Computed values

Q: What does r²SCAN give for LiCe2GaS5 (Cmc21)?
A: The electron DOS mass mde is 0.80 m₀, the effective density of states at the conduction band edge at 300 K is 1.8e+19 per cm³, the energy separation to the next conduction band of the same spin is 0.20 eV, the energy distance to the bottom of the conduction band of opposite spin is 0.18 eV, the effective mass of holes is 41 m₀ and the valence-band density-of-states effective mass is 13 m₀.